GFN1-xTB (tight binding) run on Mo3SSe4Te in Cm (remark: doubtful: it relaxed to a cell whose proportions differ from the given one's by over 8%) finished: lowest zone-center optical phonon frequency (negative if imaginary) = 71.50 1/cm
SCAN+rVV10 run on Pt2In in I4/mmm, under 15 GPa pressure finished: density of states N(E) averaged over approximately E_F ± 0.2 eV = 0.366 states/eV per atom, avg. Fermi velocity v_F = 8.333 10⁵ m/s, enthalpy difference with respect to the P63/mmc structure = 42.11 meV per atom